At the r2SCAN meta-GGA level, Ti$_3$O$_3$N$_2$ in Cm (remark: without LO-TO splitting) shows a highest zone-center phonon frequency of 769 cm⁻¹.
According to PBE0, K$_2$Cd$_2$Si$_2$O$_7$ in C222$_1$ (remark: without LO-TO splitting) has a highest zone-center phonon frequency of 1031 cm⁻¹.
According to PET-OMat-S (machine-learned potential), V$_2$Cu$_2$C in R-3m (remark: without LO-TO splitting) has a highest zone-center phonon frequency of 737 cm⁻¹.
At the PET-OMat-S (machine-learned potential) level, V2Mo2O7 in C2/m (remark: doubtful: it relaxed to a cell whose proportions differ from the given one's by over 8%; without LO-TO splitting) shows a highest zone-center phonon frequency of 804 cm⁻¹.
At the rVV10 level, Li$_2$H$_6$PtO$_6$ in P-3 (-2.25% (0001) biaxial strain, out-of-plane dimension fixed) (remark: without LO-TO splitting) shows a highest zone-center phonon frequency of 3391 cm⁻¹.
According to SevenNet-0 (machine-learned potential), PtCoNi in P3m1 (remark: without LO-TO splitting) has a highest zone-center phonon frequency of 280 cm⁻¹.
At the HSE06 hybrid DFT level, Cd$_3$Zn$_3$S$_2$Se$_4$ in P3m1 (remark: without LO-TO splitting) shows a highest zone-center phonon frequency of 319 cm⁻¹.
At the r2SCAN+rVV10 level, K$_2$S in P6$_3$/mmc (remark: has imaginary modes; without LO-TO splitting) shows a highest zone-center phonon frequency of 217 cm⁻¹.